Calculated properties

Calculations on Co2N (Pbcn) with DFT-LDA yield a unit cell volume (Z = 4) of 102.8 Å³. Calculations on BaSrCl₄ (P4/mmm) with r2SCAN meta-GGA yield a unit cell volume of 184.2 Å³ and a number of formula units Z of 1. Calculations on Na₂MnTe₂ (Ibam) with r2SCAN+rVV10 yield a unit cell volume (Z = 4) of 574.2 Å³ and a volume per atom of 28.71 Å³. Calculations on WMo₃SSe₇ (P3m1) with GFN1-xTB (tight binding) (remark: doubtful: it relaxed to a cell whose proportions differ from the given one's by over 8%) yield a unit cell volume of 233.4 Å³, a number of atoms in the cell of 12 and a volume per atom of 19.45 Å³. With optB86b-vdW, we obtain for PbGe₃Se₄ (Pm) a unit cell volume of 197.2 Å³ and a number of formula units Z of 1. With PET-OMat-S (machine-learned potential), we obtain for Ag₂In₂GeS₆ (Cc) a unit cell volume of 1073 Å³, a number of atoms in the cell of 44 and a volume per atom of 24.39 Å³. Calculations on bcc Co with DFT-LDA yield a unit cell volume (2 atoms) of 20.60 Å³. Calculations on RbY₂CuS₄ (Cmcm) with r2SCAN meta-GGA yield a unit cell volume of 749.1 Å³, a number of formula units Z of 4 and a volume per atom of 23.41 Å³. Calculations on In₄PSb₃ (R3m) with DFT-LDA yield a unit cell volume (hexagonal axes, 24 atoms) of 754.7 Å³. Calculations on Lu2Y (R-3m) with r2SCAN meta-GGA yield a unit cell volume (hexagonal axes) of 277.2 Å³, a number of atoms in the cell of 9 and a volume per atom of 30.80 Å³. With r2SCAN+rVV10, we obtain for TiGeMoS₄ (P1̄) a unit cell volume (42 atoms) of 791.3 Å³. Calculations on Fe₃Co₄PtPd₄ (Pmm2) with MACE-MPA-0 (machine-learned potential) yield a unit cell volume of 160.7 Å³ and a number of formula units Z of 1. With r2SCAN+U+rVV10, we obtain for Ca₇AgW₈O₃₂ (P4̄) a unit cell volume (Z = 1) of 610.1 Å³ and a volume per atom of 12.71 Å³. Calculations on Zr₃S₂Te₄ (P3m1) with DFT-LDA yield a unit cell volume (9 atoms) of 230.2 Å³. With MACE-MPA-0 (machine-learned potential), we obtain for Fe (Fm3̄m) a unit cell volume of 41.19 Å³ and a number of atoms in the cell of 4. Calculations on RuPt₂RhAl₂ (P4̄m2) with r2SCAN+SOC yield a unit cell volume (6 atoms) of 100.8 Å³.